Compound	Symmetry	System	Method	Remark	Result	measured
caledonite (Pb5Cu2(CO3)(SO4)3(OH)6)	-	-	HSE06	-	calculated least direct gap 4.38 eV; calculated band gap with spin-orbit coupling 4.29 eV	-
GeSi	P-3m1	-	r2SCAN + spin-orbit coupling	-	valence spin splitting 0.00 meV; valence spin splitting coefficient α 0.00 eV Å; conduction spin splitting 0.00 meV; conduction spin splitting coefficient α 0.00 eV Å	-
Ti3Si2	P4/mbm	(111) surface	r2SCAN	-	surface energy 2.26 J/m2	-
La substituting for Ti at the interface between C49-TiSi2(010) and Si0.5Ge0.5(001)	-	sheet concentration of 1.62×10¹⁴ atoms/cm²	HSE06	a lone dopant may differ; an idealized interface; the same calculation in r2SCAN failed its lab check	segregation energy (from the interior of C49-TiSi2) -3.40 eV; shift of the electron barrier (doped less clean) -0.06 eV	-
zinc blende aluminium antimonide	-	-	r2SCAN	-	electronic permittivity by r2SCAN 10.15	electronic permittivity = 10.24 (300 K)
orthorhombic SrNiSi2 (strontium nickel silicide)	No. 63	-	r2SCAN	-	volume 18.3 Å³/atom	-
orthorhombic NiScGaO4 (nickel scandium gallium oxide)	No. 74	-	r2SCAN+U	-	electron effective mass 0.48 m_e	-
monoclinic NaAu4Ga2 intermetallic	No. 14	-	r2SCAN	-	formation energy -0.30 eV/atom	-
monoclinic Ga2Ag2Te3S	No. 5	-	r2SCAN and r2SCAN+rVV10	-	electronic permittivity 8.99; ionic permittivity 2.62; refractive index 3.00; birefringence 0.031; reflectance below the gap 0.250; electronic polarisability 38.3 Å³ per formula unit	-
Ge2Te3	P1	-	Boltzmann equation in r2SCAN+rVV10	-	share of the lattice thermal conductivity that is tunnelling between modes at 300 K by the Boltzmann equation in r2SCAN 19.00 %; ratio of the best direction's lattice thermal conductivity to the worst's at 300 K by the Boltzmann equation in r2SCAN 2.17; lattice thermal conductivity in its worst direction at 300 K by the Boltzmann equation in r2SCAN 0.26 W/(m K); mean width of the phonons, as a share of their frequency, at 300 K by the Boltzmann equation in r2SCAN 2.10 %; mean lattice thermal conductivity at 300 K by the Boltzmann equation in r2SCAN 0.42 W/(m K)	-
Lu(OH)2Br	Pnma	-	r2SCAN+rVV10	-	electron mass (along b) 0.88 m_e; electron mass (along a) 1.0 m_e; electron mass (along c) 1.6 m_e	-
MgO	Fm-3m	interstitial Au	r2SCAN with HSE06 band edges	further charges may be stable	zero phonon line (hole capture at charge 0) 5.19 eV; relaxation energy (hole capture at charge 0) 1.59 eV; mean phonon energy (hole capture at charge 0) 53 meV; classical barrier to nonradiative capture (hole capture at charge 0) 2.03 eV; emission peak if radiative (hole capture at charge 0) 3.60 eV; emission width at 300 K (hole capture at charge 0) 0.78 eV	-